Computed values

With r2SCAN+U+rVV10, we obtain for Mo2SnO6 (space group P42/mnm) a volume of the unit cell of 210.4 Å³ and a number of formula units Z of 2.
With DFT-r2SCAN, we obtain for ScWC2 (space group R-3m) a cell volume V (hexagonal axes, 12 atoms) of 133.2 Å³ and a volume per atom of 11.10 Å³.
With DFT-PBE, we obtain for AlGaO3 (space group R32) a cell volume (hexagonal axes, 30 atoms) of 282.6 Å³ and a volume per atom of 9.421 Å³.
With DFT-r2SCAN, we obtain for Sc2HfC2O (space group P-3m1) a cell volume of 72.90 Å³ and a number of formula units Z of 1.
With DFT-r2SCAN, we obtain for SnHfO4 (space group I-4m2) a unit-cell volume of 166.7 Å³ and a number of formula units Z of 2.
Calculations on BaAg (space group P63/mmc) with r2SCAN+rVV10 yield a volume of the unit cell of 327.2 Å³, a number of atoms in the cell of 8 and a volume per atom of 40.90 Å³.
Calculations on Al5C3N (space group P63mc) with DFT (LDA) yield a volume of the conventional unit cell of 199.6 Å³ and a number of formula units Z of 2.
With DFT-HSE06, we obtain for MnP-type PtGe a unit cell volume (8 atoms) of 130.0 Å³.
With r2SCAN+rVV10, we obtain for BaGe2As2 (space group P42mc) a volume of the unit cell of 529.4 Å³ and a number of atoms in the cell of 20.
With DFT-r2SCAN, we obtain for KCdGaS3 (space group P2221) a volume of the conventional unit cell (Z = 2) of 316.7 Å³ and a volume per atom of 26.39 Å³.
Calculations on ZnAu3Y2 (space group R-3m) with DFT-PBEsol yield a unit-cell volume (hexagonal axes, Z = 3) of 355.6 Å³.
With DFT-PBE, we obtain for Hf2GeSiO8 (space group C2) a conventional cell volume (24 atoms) of 570.1 Å³ and a volume per atom of 23.76 Å³.
With CHGNet 0.3.0 (machine-learned potential), we obtain for Hg3ZnTe4 (space group R3m) a conventional cell volume (hexagonal axes) of 834.4 Å³ and a number of atoms in the cell of 24.
With DFT-r2SCAN, we obtain for Cu2Cr3SbSe8 (space group R-3m) a unit cell volume (hexagonal axes) of 885.8 Å³ and a number of atoms in the cell of 42.
Calculations on Y3AsS3 (space group R3c) with DFT-r2SCAN yield a unit-cell volume (hexagonal axes, 42 atoms) of 905.9 Å³.
Calculations on wurtzite CdO with MACE-MPA-0+D3(BJ) (machine-learned potential) yield a conventional cell volume (Z = 2) of 66.55 Å³.
Calculations on hexagonal Ti5Si3 with LAK yield a cell volume (16 atoms) of 251.0 Å³.
Calculations on MnK2SiSe4 (space group I-42m) with DFT-r2SCAN yield a volume of the conventional unit cell (Z = 2) of 425.1 Å³.
Calculations on Cr2WMo3Nb2N4 (space group I4mm) with DFT-PBEsol yield a conventional cell volume (24 atoms) of 278.8 Å³.
Calculations on TaRbF6 (space group Fm-3m) with PET-MAD-S 1.6+D3(BJ) (machine-learned potential) yield a conventional cell volume (Z = 4) of 827.2 Å³ and a volume per atom of 25.85 Å³.
Calculations on Cu2YSi (space group Cmcm) with DFT-r2SCAN yield a unit-cell volume of 259.7 Å³ and a number of atoms in the cell of 16.
Calculations on rock salt CaS (space group Fm-3m) with DFT-PBE yield a unit cell volume (Z = 4) of 187.6 Å³ and a volume per atom of 23.45 Å³.
With BEEF-vdW, we obtain for Sn4C3Ge (space group I-42m) a cell volume V (16 atoms) of 313.4 Å³ and a volume per atom of 19.59 Å³.
With DFT-HSE06, we obtain for Li4Rb2Br5Cl (space group C2) a unit cell volume (Z = 2) of 651.8 Å³.